Calculated properties

HSE03 predicts that monoclinic WV3O8 (P2/m, monoclinic) has a magnetic moment of 0.33 μB per atom.

HSE06 predicts that monoclinic SnGe13 (Cm, monoclinic) has a calculated gap between filled and empty levels of 0.065 eV.

r2SCAN gives V-phase Mg2Cu6Al5 a permittivity at 633 nm (ε1) of 0.29 and a permittivity at 633 nm (ε2) of 28.

r2SCAN gives tetragonal Sr5AgZn2 (I4/mcm, tetragonal) an electrons outside the atoms per formula unit of 0.15.

r2SCAN predicts that monoclinic Rh3Cu6InSn2 (C2/m, monoclinic) (strained +1.5% in shear between [010] and [100]) has a lowest optical phonon at the zone centre (negative if imaginary) of 72.34 cm⁻¹.

r2SCAN gives monoclinic Cd2GaAl2 (P2/m, monoclinic) a density of states within about 0.2 eV of the Fermi level of 0.384 states/eV per atom, a Drude plasma energy (mean over directions) of 10.17 eV and a resistivity times mean free path, ρλ (mean over directions) of 6.748 10⁻¹⁶ Ω m².

r2SCAN with HSE06 band edges gives an In antisite on the Ga site in trigonal InGa3N4 (P3m1, trigonal) (1b position, fractional coordinates 1/3, 2/3, 0.74, at the chemical potentials of the compound's decomposition products) a formation energy with Fermi level in mid gap of 0.10 eV.

r2SCAN gives AgRuTeO6 (P-31c) a bulk modulus of 85 GPa.

PBEsol+DMFT gives trigonal InMnVCl6 (P312, trigonal) a largest lasting moment of a d shell in the paramagnet of 4.838 μB and a largest instantaneous moment of a d shell of 4.854 μB.

r2SCAN with HSE06 band edges gives Fe substituting for Ga in cubic InGa7As8 (F-43m, cubic) (Wyckoff position 24g (0.0, 0.25, 0.25), chemical potential limit giving the lowest defect formation energy) a formation energy with Fermi level in mid gap of 0.85 eV.

r2SCAN+rVV10 gives cubic Y3Ag3Bi4 (I-43d, cubic) an electrons per atom (filled shells, Bi 6p) of 3.8 and a band centre from the valence band top (filled shells, Bi 6p) of -2.46 eV.

r2SCAN predicts that a neutral vacant Cd site in orthorhombic HgCd2BeO4 (Pmn2_1, orthorhombic) (Cd-rich) has a formation energy of 4.53 eV.

r2SCAN gives tetragonal Ca2ScMgO (P4/mmm, tetragonal) a colour CIELAB (L*) of 72, a colour CIELAB (a*) of -3, a colour CIELAB (b*) of 6 and a colour CIELAB (C*) of 7.

r2SCAN + SOC gives mobile electrons in orthorhombic strontium chlorate (Fdd2, orthorhombic) a Seebeck coefficient at 900 K (doping 1e+18 per cm³) of -783 μV/K, a Seebeck coefficient at 900 K (doping 1e+19 per cm³) of -585 μV/K, a Seebeck coefficient at 900 K (doping 1e+20 per cm³) of -387 μV/K and a Seebeck coefficient at 900 K (doping 1e+21 per cm³) of -191 μV/K.

r2SCAN gives tetragonal Y5Ni2In (I4/mcm, tetragonal) an electrons outside the atoms per formula unit of 0.05.

r2SCAN predicts that the (110) surface of MgHfZrPd (P4mm) (11.5 Å film) has a calculated band gap of 0.00 eV.

r2SCAN predicts that orthorhombic Cu3Ag (Pmmm, orthorhombic) has a states at the Fermi level of 0.27 per eV per atom.

r2SCAN predicts that rhombohedral AuScO2 (R-3m, rhombohedral) has a magnetic moment of 0.00 μB per atom.

r2SCAN+U predicts that monoclinic potassium tetratitanate (C2/m, monoclinic) has a calculated band gap of 3.48 eV.

HSE06 predicts that the (100) face of tetragonal CaBiO2I (I4mm, tetragonal) (slab thickness = 8.0 Å) has a surface energy of 0.47 J/m².

r2SCAN+rVV10 gives monoclinic Tl2Ca2USe6 (C2/m, monoclinic) an electrons per atom (filled shells, Se 4p) of 4.6 and a band centre from the valence band top (filled shells, Se 4p) of -1.51 eV.

r2SCAN+rVV10 with HSE06 band edges gives a vacant As site in monoclinic Bi2AsS2 (C2/m, monoclinic) a zero phonon line (hole capture at charge 0) of 0.40 eV, a relaxation energy (hole capture at charge 0) of 0.49 eV, a mean phonon energy (hole capture at charge 0) of 9 meV, a lower bound on the Huang Rhys factor (hole capture at charge 0) of 55.1 and a classical barrier to nonradiative capture (hole capture at charge 0) of 0.00 eV.

HSE06 gives monoclinic PrGaSe2 (Pm, monoclinic) a largest spin moment on one atom of 1.915 μB.

r2SCAN predicts that Mg2NbN3 (C2/c) has a formation energy of -1.21 eV per atom.

PBEsol gives rhombohedral Pb5S4Se (R-3m, rhombohedral) a lowest optical phonon at the zone centre (negative if imaginary) of 32.95 cm⁻¹.

r2SCAN+rVV10 predicts that rhombohedral K3SmCl6 (R3, rhombohedral) has a formation energy of -2.46 eV per atom.

r2SCAN predicts that monoclinic La5Pt2O12 (C2/m, monoclinic) has a nearest neighbours (Pt–O) of 1.99 Å and a nearest neighbours (La–O) of 2.40 Å.

HSE06 predicts that monoclinic CdSb2F8 (C2/m, monoclinic) has a calculated least direct gap of 5.57 eV and a calculated band gap with spin-orbit coupling of 5.39 eV.

PET-MAD-S 1.6 (machine-learned potential) gives tetragonal Cs2CaMgAs2 (P-4m2, tetragonal) a bulk modulus of 23 GPa.

r2SCAN+rVV10 predicts that monoclinic C8H5NO6 (C2/c, monoclinic) has an electrons per atom (filled shells, N 2p) of 1.8 and a band centre from the valence band top (filled shells, N 2p) of -7.24 eV.

rVV10 gives CdI2-type titanium(IV) telluride a density of states within about 0.4 eV of the Fermi level of 0.575 states/eV per atom.

HSE06 gives a Se antisite on the Ga site in orthorhombic BaGa2Se4 (Cccm, orthorhombic) (remark: further charges may be stable) a transition level above valence band (+3/+1) of 0.10 eV, a transition level below conduction band (+3/+1) of 2.71 eV, a transition level above valence band (+1/0) of 1.12 eV, a transition level below conduction band (+1/0) of 1.70 eV, a transition level above valence band (0/-1) of 1.47 eV and a transition level below conduction band (0/-1) of 1.35 eV.